{"compound": "Pr₆Fe₁₃Ge", "space_group": "I4/mcm", "method": "DFT-r2SCAN", "energy above hull [meV/atom]": 32, "states at Fermi level [per eV per atom]": 0.74, "unenhanced Sommerfeld coefficient [mJ/(mol K²)]": 35.0, "density [g/cm³]": 7.12, "net moment without 4f moments [μB per formula unit]": 0.00}
{"compound": "Ba₂O(SO₄)", "space_group": "C2/m", "method": "DFT-r2SCAN", "isochoric heat capacity (50 K) [J/(mol K)]": 54.4, "isochoric heat capacity (100 K) [J/(mol K)]": 89.6, "isochoric heat capacity (200 K) [J/(mol K)]": 124.8, "isochoric heat capacity (298 K) [J/(mol K)]": 146.4, "isochoric heat capacity (600 K) [J/(mol K)]": 178.4, "isochoric heat capacity (1000 K) [J/(mol K)]": 191.2}